Computed values

[r2SCAN+rVV10] SnTe0.733Sb0.267 (space group Fm-3m, cubic), randomly mixed alloy: ΔE_f = -0.19 eV atom⁻¹